compound; symmetry; case; method; result
Ca2Rh4PdAs3; P-4m2; -; r²SCAN; "interband ε2 (3 eV) 11; interband ε2 (5 eV) 5.9"
PbWO4I; C2/m; -; r2SCAN+rVV10 shifted to the HSE06 gap; "theoretical onset above band gap 0.21 eV; onset of direct absorption at 10 per μm 2.93 eV; direct absorption at 589 nm 0.00 per μm; efficiency of an ideal solar cell 0.5 μm thick by direct absorption 13.6 %"
RbIn3Cr2O8(OH)6; R-3m; holes; r2SCAN + SOC; "Seebeck coefficient at 600 K (doping 1e+18 per cm³) 652 μV/K; Seebeck coefficient at 600 K (doping 1e+19 per cm³) 454 μV/K; Seebeck coefficient at 600 K (doping 1e+20 per cm³) 258 μV/K; Seebeck coefficient at 600 K (doping 1e+21 per cm³) 86 μV/K"
SnPb2SiO8; Cmmm; -; PET-OMAD-S (machine-learned potential); "shear modulus (Hill average) 68.87 GPa; Young's modulus (Hill average) 182.2 GPa; Poisson's ratio (Hill average) 0.322; longitudinal speed of sound in a polycrystal 5.740 km/s; transverse speed of sound in a polycrystal 2.938 km/s; elastic Debye temperature 428.6 K"
C13H16ClCuN3O3; P-1; -; r2SCAN+rVV10; "electrons per atom (filled shells, C 2p) 2.7; band centre from the valence band top (filled shells, C 2p) -5.17 eV; electrons per atom (filled shells, O 2p) 4.8; band centre from the valence band top (filled shells, O 2p) -3.80 eV; electrons per atom (filled shells, Cl 3p) 5.7; band centre from the valence band top (filled shells, Cl 3p) -1.45 eV"
YAgAuZn; F-43m; -; r²SCAN; "interband ε2 (3 eV) 6.5; interband ε2 (5 eV) 8.2"
CrFeB2; Pmc2_1; double counting: fixed, bands: r2scan, kelvin: 600; r2SCAN+DMFT at 600 K with a fixed double counting, paramagnetic; "paramagnet's gap by DMFT 0.0 eV; paramagnet's largest lasting local moment along one axis by DMFT 0.87 μB; largest instantaneous local moment along one axis by DMFT 1.90 μB"
AgZn3(CO3)4; C2; -; HSE; sizes of the largest moments within atomic spheres (Ag) 0.49 μB
YScZr; P3m1; -; r²SCAN; "density of states within about 0.2 eV of the Fermi level 1.426 states/eV per atom; mean Fermi velocity 2.171 10⁵ m/s; Drude plasma energy (mean over directions) 3.004 eV; Drude plasma energy (in the basal plane) 3.351 eV; Drude plasma energy (along c) 2.149 eV; resistivity times mean free path, ρλ (mean over directions) 15.27 10⁻¹⁶ Ω m²"
NiPt7Cu4; P-3m1; -; r²SCAN; states at the Fermi level 0.60 per eV per atom
rhombohedral yttrium oxide fluoride; R-3m; -; r²SCAN; "band edge's slope at 300 K (valence edge at a fixed lattice) 0.40 meV/K; band edge's zero point shift (valence edge at a fixed lattice) 361 meV; band edge's shift at 300 K (valence edge at a fixed lattice) 421 meV"
Ba2CdAmO6; Fm-3m; -; r2SCAN shifted to the HSE06 gap; "refractive index at long wavelengths 2.19; electronic permittivity 4.79; refractive index at 589 nm 2.29; onset of direct absorption at 1 per μm 2.94 eV; theoretical onset above band gap 0.57 eV; onset of direct absorption at 10 per μm 3.21 eV"